Simulation summary

MgCd4Se5 (I-4) by HSE06 => volume of the unit cell 568.7 Å³, number of formula units Z 2, volume per atom 28.44 Å³
RbCaGeBr5 (C2/c) by r²SCAN+rVV10 => unit-cell volume (Z = 4) 1130 Å³
NbInSn (Cmce) by r²SCAN => unit-cell volume (48 atoms) 1105 Å³
Al(OH)3 (Cm) by r²SCAN+rVV10 => cell volume V 199.6 Å³, number of atoms in the cell 28
Rh3Ni4 (I4/mmm) by PBEsol => volume of the conventional unit cell 166.3 Å³, number of atoms in the cell 14, volume per atom 11.88 Å³
AgGa2AsSe2 (Cc) by r²SCAN+rVV10 => unit cell volume (24 atoms) 574.3 Å³, volume per atom 23.93 Å³
BaP4 (I-4m2) by r²SCAN+rVV10 => conventional cell volume 528.8 Å³, number of formula units Z 4
Pd2Ni3In2 (C2/m) by MACE-MPA-0 (machine-learned potential) => unit cell volume 207.5 Å³, number of atoms in the cell 14